Calculations on rock salt lanthanum phosphide with r2SCAN yield a unit cell volume (Z = 4) of 224.0 Å³.

With r2SCAN, we obtain for HfCuLiS₃ (Cmc2₁) a unit cell volume of 448.1 Å³, a number of formula units Z of 4 and a volume per atom of 18.67 Å³.

Calculations on ordered PdIn₀.₅Ga₀.₅ (P4/mmm) with r2SCAN yield a unit cell volume of 63.98 Å³, a number of atoms in the cell of 4 and a volume per atom of 15.99 Å³.

Calculations on ZnFeMn₂N (P4/mmm) with r2SCAN yield a unit cell volume (Z = 1) of 59.20 Å³.

Calculations on Ac2Ni2Hg (Cmmm) with r2SCAN+rVV10 yield a unit cell volume of 246.0 Å³ and a number of formula units Z of 2.

Calculations on tetragonal molybdenum dioxide with PBEsol yield a unit cell volume of 67.66 Å³ and a number of formula units Z of 2.

Calculations on K2NaOBr (P4/mmm) with PBEsol yield a unit cell volume of 123.8 Å³ and a number of atoms in the cell of 5.

With r2SCAN, we obtain for NiHoSi₂ (Cmcm) a unit cell volume (16 atoms) of 254.2 Å³ and a volume per atom of 15.89 Å³.

Calculations on InGaP2 (P3m1) with MACE-MPA-0 (machine-learned potential) yield a unit cell volume of 95.35 Å³ and a number of formula units Z of 1.

With HSE06, we obtain for Nb2CoAl4 (Cm) a unit cell volume (14 atoms) of 217.8 Å³.

With r2SCAN, we obtain for LaIrGaSi (Cmcm) a unit cell volume of 324.2 Å³ and a number of formula units Z of 4.

Calculations on Ta₆C₃N (R3) with PBEsol yield a unit cell volume (hexagonal axes, 30 atoms) of 374.2 Å³.